Computed values

## WTe₂ (C2/m)
r2SCAN+rVV10 results
absorptive part of the interband relative permittivity at 3 eV: 12
absorptive part of the interband relative permittivity at 5 eV: 13

## Al₂MgSi₂ (P-3m1), valence-band holes
r2SCAN + SOC results
remark: The undoped crystal's own electrons and holes change the coefficient by 10 μV/K or more up to 10²¹ per cm³ at 300 K, up to 10²¹ at 600 K and up to 10²¹ at 900 K, and the second set's often at heavier doping and lower temperature too. Those values, of which some even have their sign reversed, hang on the overlap, and on giving electrons and holes the same relaxation time. r2SCAN can close a real gap. HSE06 gives these bands no gap
Seebeck coefficient S at T = 900 K and doping concentration 1e+18 cm⁻³: -39 μV/K
Seebeck coefficient S at T = 900 K and doping concentration 1e+19 cm⁻³: -38 μV/K
Seebeck coefficient S at T = 900 K and doping concentration 1e+20 cm⁻³: -33 μV/K
Seebeck coefficient S at T = 900 K and doping concentration 1e+21 cm⁻³: 24 μV/K

## Mn₂La₄Ca₂ON (I4/mmm)
PBEsol results
density of states within about 0.2 eV of the Fermi energy: 1.073 states/eV per atom
degree of spin polarisation around E_F: -19.33 %
highest spin magnetic moment among all atomic sites: 4.096 Bohr magnetons

## Nb in contact with CdS (000-1)
r2SCAN with HSE06 band edges results
remark: this method failed a lab check: a barrier's change between two contacts on one III–V crystal; this method failed a lab check: a barrier's change between two nitrides or other such compounds on Si or Ge
n-SBH: 0.216 eV
p-SBH: 1.95 eV

## Sn₄Pd₅Ag₃Zr₄ (P-43m)
MACE-MPA-0 (machine-learned potential) results
highest Γ-point phonon frequency of the simulation cell: 191.2 1/cm

## SnZr₄C₂Sb (P-6m2), at a pressure of 3 GPa
PET-OMat-S (machine-learned potential) results
atomic volume: 18 Å^3/atom

## K₂MoO₉P₂ (C2/c)
r2SCAN results
computed minimum direct energy gap: 3.33 eV

## Ir₄Ni₃W₂ (C2/m)
r2SCAN results
atomic volume: 13 Å^3/atom

## PbSb2O6-type SrSb₂O₆ (P-31m), neutral O vacancy, O-rich conditions
r2SCAN results
ΔE_f: 4.0 eV

## interface between Os (0001) and LiGaO₂ (100)
r2SCAN+rVV10 results
equilibrium interface separation d_eq: 2.05 Å

## SnSbAs₂ (Cm)
PBEsol results
VRH Poisson's ratio: 0.311
longitudinal sound speed in the polycrystalline material: 3.667 km/s
transverse acoustic velocity v_T in polycrystalline form: 1.921 km/s
Debye temperature from elastic wave velocities: 221.2 K

## GaCo₅Sc₅ (Cmcm)
r2SCAN results
D(E_F): 0.64 per eV per atom

## AgSbF₄ (Pmn2₁)
PBEsol results
electron effective mass: 0.61 m_0

## Hf₂CrK₂S₆ (C2/m)
r2SCAN shifted to the HSE06 gap results
long-wavelength refractive index: 2.43
electronic dielectric constant: 5.91
n(589 nm): 2.44
zero-frequency electronic birefringence Δn(0): 0.529
589 nm birefringence: 0.570
direct-transition absorption onset at α = 1 × 10⁴ cm⁻¹: 1.59 eV

## In₃TaZr₁₂ (P4/mmm)
r2SCAN results
absorptive part of the interband relative permittivity at 3 eV: 14
absorptive part of the interband relative permittivity at 5 eV: 7.3

## Co₂₅Ti₄(211) (I-43m)
r2SCAN results
E_surf: 2.5 J m-2

## InNi₆Ti (P-6m2)
r2SCAN results
EFG V_zz (Ti): -0.47 ×10²¹ V/m²
asymmetry parameter η of the Ti EFG tensor: 0.09
magnitude of the Ti quadrupole coupling constant: 2.79 MHz
highest NQR transition frequency for Ti: 0.598 MHz
EFG V_zz (In): -0.34 ×10²¹ V/m²
asymmetry parameter η of the In EFG tensor: 0.94

## Pu₂HgCuO₈ (P2/m)
r2SCAN+U results
modulus of the Cu atomic spin moment with SO coupling: 0.60 Bohr magnetons
modulus of the Pu atomic spin moment with SO coupling: 1.71 Bohr magnetons

## V6O11 (P-1)
r2SCAN+U results
formation enthalpy: -2.5 eV per atom
experimental value: formation enthalpy = -4096.8 kJ/mol (298 K)

## NpCoCa₂O₆ (P2₁/c)
r2SCAN+U results
electron effective mass: 9.00 m_0

## Al₄CuAg₂Pt (P3m1)
r2SCAN results
formation enthalpy: -0.3 eV per atom

## Ru₂ScBa₃O₉ (P-3m1)
r2SCAN results
per-atom electron population of the occupied Ba(5p) states: 5.9
barycentre of the filled part of the Ba 5p band referenced to the Fermi energy: -11.69 eV
per-atom electron population of the occupied Sc(3d) states: 1.3
barycentre of the filled part of the Sc 3d band referenced to the Fermi energy: -4.01 eV
per-atom electron population of the occupied Ru(4d) states: 5.8
barycentre of the filled part of the Ru 4d band referenced to the Fermi energy: -4.33 eV

## RhFeYSi₂ (I-4m2)
r2SCAN results
mean net atomic charge of Y from Bader analysis: 1.75 e
mean net atomic charge of Fe from Bader analysis: -0.18 e
mean net atomic charge of Rh from Bader analysis: -1.40 e
mean net atomic charge of Si from Bader analysis: -0.08 e

## Sr₃B₂S₆ (C2/c)
r2SCAN+rVV10 results
formation enthalpy: -1.6 eV per atom

## Au₄Cs₆H (P4/mnc)
r2SCAN results
Drude plasma energy ħΩ_p: 1.21 eV
root mean square (RMS) electron velocity on the Fermi surface: 2.07 ×10⁵ m/s
electrical resistivity times electron MFP: 73.5 ×10⁻¹⁶ Ω m²
ħω_p,min: 0.97 eV
largest intraband plasma frequency: 1.59 eV
resistivity–mean free path product along the best axis: 44.4 ×10⁻¹⁶ Ω m²

## MgSb3 (Pmm2)
r2SCAN+rVV10 results
ħω_p (intraband, unscreened): 4.56 eV
lowest bare plasma energy over all polarisations: 2.43 eV
lowest plasmon frequency: 14.97 eV
opaque-surface solar absorptance α_sol: 37 %
visible light transmittance of a 10 nm film: 17 %
hyperbolic spectral bandwidth Δ(ħω): 0.27 eV

## Li₂SiS₃(001) (Cc)
r2SCAN+rVV10 results
E_surf: 0.6 J m-2

## BiPd (P6₃/mmc), spin-orbit: if heavy
Eliashberg theory (on r2SCAN's linear response, with PBEsol's spin-orbit correction) results
intrinsic coherence length ξ_0 (r²SCAN, SOC-corrected where applicable): 2931 nm
product λ⟨ω²⟩ of EPC constant and mean square phonon frequency in r2SCAN, with any SOC correction: 42 meV²

## MoSeS (P-3m1), at 300 K
r2SCAN+rVV10 results
frequency at 50% cumulative lattice thermal conductivity: 85 1/cm
frequency at 90% cumulative lattice thermal conductivity: 143 1/cm

## Ta3NbC4 (Cmmm)
r2SCAN results
atomic volume: 11 Å^3/atom

## LaPdIn2 (Cmcm)
r2SCAN results
Drude plasma energy ħΩ_p: 3.25 eV
root mean square (RMS) electron velocity on the Fermi surface: 3.43 ×10⁵ m/s
electrical resistivity times electron MFP: 18.0 ×10⁻¹⁶ Ω m²
ħω_p,min: 3.14 eV
largest intraband plasma frequency: 3.37 eV
resistivity–mean free path product along the best axis: 17.7 ×10⁻¹⁶ Ω m²

## C₁₃H₉BrN₄ (Cc)
r2SCAN+rVV10 shifted to the HSE06 gap results
direct-transition absorption onset at α = 1 × 10⁴ cm⁻¹: 3.76 eV
computed absorption onset energy minus bandgap: 0.01 eV
direct-transition absorption onset at α = 10 × 10⁴ cm⁻¹: 3.77 eV
direct absorption coefficient at 589 nm: 0.00 per μm
ideal solar cell efficiency for a 0.5 μm thick absorber with direct absorption only: 0.4 %